Computed values

formula, symmetry, method, remark, total magnetic moment [μB per formula unit]
EuHgSn, "P63mc, hexagonal", r2SCAN, -, 7.0
AsBa2, "I4/mmm, tetragonal", r2SCAN, -, 0.00
CsFeO2, "Fd-3m, cubic", HSE06, -, 0.00
Cr5MgTe8, "F-43m, cubic", PBEsol, another spin order may be lower, 16.00
NiVAlO4, Imma, PBE+U, -, 0.00
GeHo2Rh3, "R-3m, rhombohedral", r2SCAN, 4f moments left out, 0.00
Sb4Sc2V3, "P63/mmc, hexagonal", r2SCAN+rVV10, the magnetic order is undecided, 0.5
AgC2Na, "P4/mmm, tetragonal", r2SCAN, -, 0.00
LaO6TaTi, "C2, monoclinic", PBE, -, 0.00
B3C3Y, "Pm-3n, cubic", PBE, -, 0.00
CrMn2Co, Fm-3m, WC, doubtful, 4.89
Br4In2OTi, "P4mm, tetragonal", r2SCAN+rVV10, -, 0.00
NbTeSeBr2, C2/m, r2SCAN+rVV10, -, 0.00
OsCuC5N6O, I4mm, PBEsol, another spin order may be lower, 1.00
MnSe5SnSr2, "Cmc21, orthorhombic", r2SCAN+rVV10, -, 0.00
CoSb2Zr6, "P-62m, hexagonal", r2SCAN, -, 0.00
Zr3Pd, Pm-3n, PBE, -, 0.00
Cu2La4N, "C2/m, monoclinic", r2SCAN, -, 1.13
Fe5O12Yb3, "Ia-3d, cubic", r2SCAN, -, 2.0
Mn2Ni9Pt, "P4/mmm, tetragonal", WC, another spin order may be lower, 11.18
K3Se2TaTe2, "Pnma, orthorhombic", r2SCAN+rVV10, -, 0.00
Li24Nb7O32P, "R3m, rhombohedral", HSE06, -, 0.00
O6Ti3V, "R3, rhombohedral", r2SCAN+rVV10, -, 1.00
O8SiSn3, "Cmmm, orthorhombic", HSE06, -, 0.00
AlInTe3, "P61, hexagonal", r2SCAN, -, 0.00
PdPt2Sc4, "I4/mmm, tetragonal", PBEsol, the magnetic order is undecided, 1.3
Br3Cl3Na2Os, "Fmm2, orthorhombic", r2SCAN, another spin order may be lower, 2.00
Fe5Pt2PdNi2, P4/mmm, PBEsol, another spin order may be lower, 16.07
LiNaTe, "P63mc, hexagonal", r2SCAN+rVV10, -, 0.00
BH4In, "F-43m, cubic", r2SCAN+rVV10, -, 0.00
Pt2Th, "Cmcm, orthorhombic", r2SCAN, -, 0.00
AlLa2NiO6, "P4/mmm, tetragonal", LDA, doubtful, 0.22